{"formula": "FeTiO3", "sg": "P1", "xc": "r²SCAN+U", "constant-volume heat capacity at 50 K [J/(mol K)]": 9.0, "constant-volume heat capacity at 100 K [J/(mol K)]": 34.0, "constant-volume heat capacity at 200 K [J/(mol K)]": 74.5, "constant-volume heat capacity at 298 K [J/(mol K)]": 95.5, "constant-volume heat capacity at 600 K [J/(mol K)]": 116.0, "constant-volume heat capacity at 1000 K [J/(mol K)]": 121.5, "experiment": "FeTiO3 (ilmenite, R-3): heat capacity = 99.5 J/(mol K) (298 K)"}